Simulation summary

* Ce3Ru2Au2Si4 (Immm, No. 71): r²SCAN distance to the convex hull 0.0 meV atom⁻¹, E_coh 5.46 eV per atom, density of states at the Fermi energy 0.57 per eV per atom, Sommerfeld parameter γ from the bare DOS at E_F 14.9 mJ/(mol K²), theoretical density 8.53 g/cm³, formation energy per atom including spin-orbit coupling -0.936 eV per atom